PET-OMat-S (machine-learned potential) predicts that PbZrF6 (Cmme) has a cell volume V (32 atoms) of 469.4 Å³ and a volume per atom of 14.67 Å³.
rev-vdW-DF2 predicts that Rh3In2S2 (#166) has a cell volume V (hexagonal axes, Z = 3) of 381.2 Å³.
DFT-LDA predicts that UPd5Al2 (#139) has a cell volume V (16 atoms) of 243.4 Å³ and a volume per atom of 15.21 Å³.
PET-MAD-S 1.6 (machine-learned potential) gives Ba4ZnBi5 (C2/m) a cell volume V (Z = 2) of 759.3 Å³.
r2SCAN+rVV10 gives rock-salt NaBr (Fm-3m) a cell volume V of 205.0 Å³, a number of formula units Z of 4 and a volume per atom of 25.63 Å³.
hybrid DFT (HSE06) predicts that Nb3As2Se5 (I-43m) has a cell volume V (Z = 4) of 749.6 Å³ and a volume per atom of 18.74 Å³.
DFT (r2SCAN) gives Ti9Al3CN2 (#164) a cell volume V of 211.3 Å³, a number of atoms in the cell of 15 and a volume per atom of 14.09 Å³.
rev-vdW-DF2 predicts that InGa3AlP5 (#160) has a cell volume V (hexagonal axes) of 656.3 Å³, a number of formula units Z of 3 and a volume per atom of 21.88 Å³.